tetragonal MnSb₂O₄ in #135
functional: r2SCAN+U
percent change in lattice parameter a per 1% change in volume: 0.38
Δc/c0 in percent at a ΔV/V0 of 1%: 0.24

YCo2In in Pmma
functional: r2SCAN meta-GGA
percent change in lattice parameter a per 1% change in volume: 0.36
relative change in lattice constant b (%) for a volume expansion of 1%: 0.23
Δc/c0 in percent at a ΔV/V0 of 1%: 0.41

orthorhombic Ga in #63
functional: r2SCAN meta-GGA
percent change in lattice parameter a per 1% change in volume: 0.32
relative change in lattice constant b (%) for a volume expansion of 1%: 0.24
Δc/c0 in percent at a ΔV/V0 of 1%: 0.44

Ir(SO4)2 in C2/m
functional: r2SCAN+rVV10
remark: In frozen waves, with the same functional and other k-points, the mode nearest to the one at 432i cm⁻¹ lies at 364i, so that frequency is doubtful
percent change in lattice parameter a per 1% change in volume: 0.48
relative change in lattice constant b (%) for a volume expansion of 1%: 0.48
Δc/c0 in percent at a ΔV/V0 of 1%: 0.02

Hf3SnO8 in P2
functional: r2SCAN meta-GGA
percent change in lattice parameter a per 1% change in volume: 0.12
relative change in lattice constant b (%) for a volume expansion of 1%: 0.51
Δc/c0 in percent at a ΔV/V0 of 1%: 0.38

hexagonal Mn3Ge in P63/mmc
functional: r2SCAN meta-GGA
remark: In frozen waves, with the same functional and other k-points, the mode nearest to the one at 105 cm⁻¹ lies at 118, so that frequency is doubtful; In frozen waves, with the same functional and other k-points, the mode nearest to the one at 132 cm⁻¹ lies at 144, so that frequency is doubtful
percent change in lattice parameter a per 1% change in volume: 0.35
Δc/c0 in percent at a ΔV/V0 of 1%: 0.30

tetragonal ordered MgTe₀.₂Se₀.₈ in #119
functional: r2SCAN+rVV10
percent change in lattice parameter a per 1% change in volume: 0.32
Δc/c0 in percent at a ΔV/V0 of 1%: 0.36